First-principles data

Q: What does r2SCAN with HSE06 band edges give for a Nd-on-Cu substitution in Cu$_{2}$Al$_{2}$SeS$_{3}$ in #5 (at the allowed chemical potentials that minimize its formation energy)?
A: The formation energy for E$_{F}$ in the middle of the band gap is 3.52 eV.

Task: estimate the r2SCAN+rVV10 with HSE06 band edges result for a N vacancy in cubic antiperovskite Sr$_{3}$BiN (at the allowed chemical potentials that minimize its formation energy) (remark: further charges may be stable).
Answer: formation energy for E$_{F}$ in the middle of the band gap -0.74 eV

Task: estimate the r2SCAN with HSE06 band edges result for a P-on-Si substitution in Ba$_{5}$Si$_{2}$N$_{6}$ in #19 (Wyckoff position 4a at (0.19, 0.38, 0.15), chemical potentials set by the host's decomposition phases) (remark: further charges may be stable).
Answer: formation energy for E$_{F}$ in the middle of the band gap -0.06 eV

Task: estimate the r2SCAN+rVV10 with HSE06 band edges result for a Ba-on-K substitution in K$_{3}$Ag$_{3}$As$_{2}$ in #166 (6c site (0, 0, 0.41), most favorable growth conditions for this defect).
Answer: formation energy for E$_{F}$ in the middle of the band gap 0.31 eV

Task: estimate the r2SCAN+rVV10 with HSE06 band edges result for a W vacancy in W$_{3}$Te$_{2}$Se$_{4}$ in #187 (1a site (0, 0, 0), most favorable growth conditions for the defect).
Answer: formation energy for E$_{F}$ in the middle of the band gap 2.05 eV

Task: estimate the r2SCAN with HSE06 band edges result for a Cr-on-Mg substitution in Mg$_{6}$SeS$_{5}$ in #12 (Wyckoff 4i, x = 0.26, y = 0, z = 0.75, growth conditions giving the defect its lowest formation energy).
Answer: formation energy for E$_{F}$ in the middle of the band gap 0.27 eV

Task: estimate the r2SCAN with HSE06 band edges result for a N-on-O substitution in B8 barium monoxide (at the allowed chemical potentials that minimize its formation energy).
Answer: formation energy for E$_{F}$ in the middle of the band gap 1.34 eV

Task: estimate the r2SCAN with HSE06 band edges result for a Ti-on-Ga substitution in α-gallium(III) nitride (at the allowed chemical potentials that minimize its formation energy) (remark: further charges may be stable).
Answer: formation energy for E$_{F}$ in the middle of the band gap 0.47 eV

Q: What does r2SCAN with HSE06 band edges give for an Al-on-Zn substitution in double perovskite Ba$_{2}$ZnMoO$_{6}$ (at the allowed chemical potentials that minimize its formation energy) (remark: further charges may be stable)?
A: The formation energy for E$_{F}$ in the middle of the band gap is -0.86 eV.

Task: estimate the r2SCAN with HSE06 band edges result for Se vacancy in Ta2Pt3Se8 in Pbam (site 4h at 0.07 0.37 0.5, in the growth that favours it most).
Answer: formation energy for E$_{F}$ in the middle of the band gap 1.64 eV

Task: estimate the r2SCAN with HSE06 band edges result for a Cl-on-O substitution in triclinic CaSi$_{2}$O$_{5}$ (Wyckoff 2i, x = 0.07, y = 0.2, z = 0.39, growth conditions giving the defect its lowest formation energy).
Answer: formation energy for E$_{F}$ in the middle of the band gap 2.04 eV

Task: estimate the r2SCAN+rVV10 with HSE06 band edges result for an interstitial H atom in Hf$_{2}$TiS$_{6}$ in #12 (at the allowed chemical potentials that minimize its formation energy) (remark: further charges may be stable).
Answer: formation energy for E$_{F}$ in the middle of the band gap 0.54 eV

Task: estimate the r2SCAN with HSE06 band edges result for a Co-on-In substitution in InAl$_{2}$P$_{3}$ in #9 (at the allowed chemical potentials that minimize its formation energy).
Answer: formation energy for E$_{F}$ in the middle of the band gap 1.70 eV

Q: What does r2SCAN with HSE06 band edges give for F on O's site in Na2BeB2O5 in C2/c (site 8f at 0.17 0.09 0.87, in the growth that favours it most)?
A: The formation energy for E$_{F}$ in the middle of the band gap is 0.81 eV.

Task: estimate the r2SCAN with HSE06 band edges result for an interstitial H atom in tetrabasic lead sulfate (Pb$_{5}$O$_{4}$(SO$_{4}$)) (at the allowed chemical potentials that minimize its formation energy) (remark: further charges may be stable).
Answer: formation energy for E$_{F}$ in the middle of the band gap 0.24 eV

Q: What does r2SCAN with HSE06 band edges give for a Sn vacancy in BiSnSbO$_{6}$ in #163 (at the allowed chemical potentials that minimize its formation energy) (remark: further charges may be stable)?
A: The formation energy for E$_{F}$ in the middle of the band gap is 3.29 eV.

Task: estimate the r2SCAN+rVV10 with HSE06 band edges result for a Mg vacancy in Y$_{2}$MgSe$_{4}$ spinel (at the allowed chemical potentials that minimize its formation energy).
Answer: formation energy for E$_{F}$ in the middle of the band gap 1.45 eV

Task: estimate the r2SCAN with HSE06 band edges result for interstitial H in NaCa2IO6 in P21/c (in equilibrium with the phases into which the crystal would decompose) (remark: further charges may be stable).
Answer: formation energy for E$_{F}$ in the middle of the band gap 1.25 eV

Q: What does r2SCAN with HSE06 band edges give for Zn on the Cd site in CdZnGe$_{2}$P$_{4}$ in #82 (at the allowed chemical potentials that minimize its formation energy)?
A: The formation energy for E$_{F}$ in the middle of the band gap is -0.03 eV.

Task: estimate the r2SCAN with HSE06 band edges result for N on B's site in w-BN in P63mc (in the growth that favours it most).
Answer: formation energy for E$_{F}$ in the middle of the band gap 9.08 eV

Task: estimate the r2SCAN+rVV10 with HSE06 band edges result for a Sr vacancy in orthorhombic antiperovskite Sr$_{3}$SiO (4c site (0.01, 0.25, 0.06), most favorable growth conditions for this defect) (remark: From another starting structure this defect rearranged the whole cell, so a lower form exists, its energies are upper limits, and its levels may be wrong).
Answer: formation energy for E$_{F}$ in the middle of the band gap 1.38 eV

Task: estimate the r2SCAN+rVV10 with HSE06 band edges result for a P-on-N substitution in C$_{6}$H$_{3}$N$_{2}$SBr in #2 (Wyckoff 2i, x = 0.36, y = 0.05, z = 0.69, at equilibrium with the decomposition phases).
Answer: formation energy for E$_{F}$ in the middle of the band gap 1.83 eV

Q: What does r2SCAN with HSE06 band edges give for P on the Ga site in chalcopyrite Ga$_{2}$AsP in #122 (at the allowed chemical potentials that minimize its formation energy)?
A: The formation energy for E$_{F}$ in the middle of the band gap is 2.14 eV.

Q: What does r2SCAN with HSE06 band edges give for a N-on-O substitution in M-yttrium orthoniobate (8f site at (0.25, 0.47, 0.2), most favorable growth conditions for the defect)?
A: The formation energy for E$_{F}$ in the middle of the band gap is 1.88 eV.

Task: estimate the r2SCAN with HSE06 band edges result for a Co-on-Ta substitution in tritantalum pentanitride in #63 (equilibrated with the material's decomposition phases, lattice site 4c (0, 0.2, 0.25)) (remark: further charges may be stable).
Answer: formation energy for E$_{F}$ in the middle of the band gap 4.56 eV

Q: What does r2SCAN+rVV10 with HSE06 band edges give for an interstitial H atom in zinc hexathiohypodiphosphate in #12 (at the allowed chemical potentials that minimize its formation energy)?
A: The formation energy for E$_{F}$ in the middle of the band gap is 1.61 eV.

Task: estimate the r2SCAN with HSE06 band edges result for Zr vacancy in Zr2Pt2GaBi in I-42d (in the growth that favours it most).
Answer: formation energy for E$_{F}$ in the middle of the band gap 3.00 eV

Task: estimate the r2SCAN with HSE06 band edges result for interstitial O in Sr2Al2O5 in Ima2 (in the growth that favours it most) (remark: further charges may be stable).
Answer: formation energy for E$_{F}$ in the middle of the band gap -1.11 eV

Task: estimate the r2SCAN with HSE06 band edges result for a Cr-on-Bi substitution in SrBi$_{2}$O$_{6}$ in #162 (reservoirs: phases into which the host would decompose).
Answer: formation energy for E$_{F}$ in the middle of the band gap 2.07 eV

Q: What does r2SCAN+rVV10 with HSE06 band edges give for a Li-on-Ca substitution in CaB$_{5}$O$_{8}$(OH)·H$_{2}$O in #14 (at the allowed chemical potentials that minimize its formation energy) (remark: further charges may be stable)?
A: The formation energy for E$_{F}$ in the middle of the band gap is -0.03 eV.

Task: estimate the r2SCAN with HSE06 band edges result for a Nd-on-Li substitution in lithium metagermanate in #36 (at the allowed chemical potentials that minimize its formation energy) (remark: further charges may be stable).
Answer: formation energy for E$_{F}$ in the middle of the band gap 1.37 eV

Task: estimate the r2SCAN with HSE06 band edges result for Si vacancy in BaCuSi2P3 in P21/m (in the growth that favours it most) (remark: further charges may be stable).
Answer: formation energy for E$_{F}$ in the middle of the band gap 1.89 eV